Computed values

r2SCAN predicts that rock-salt germanium(II) sulfide (Fm3̄m) has a cell volume (Z = 4) of 156.4 Å³ and a volume per atom of 19.55 Å³.